DFT results

* orthorhombic VZrTi₂Ge₂Si₆ (space group #21): DFT-PBEsol volume of the unit cell 347.8 Å³, number of formula units Z 2, volume per atom 14.49 Å³